Calculated properties

KRbRuO2Cl4 in I-4m2, #119; DFT-HSE06 (remark: doubtful: it includes the strain energy of another functional's geometry); energy of mixing from Rb2RuO2Cl4 and K2RuO2Cl4 in the I4/mmm structure: 1.962 meV/atom